{"formula": "AuS", "sg": "P6_3/mmc", "xc": "DFT-LDA", "volume per atom [Å3/atom]": 18.1}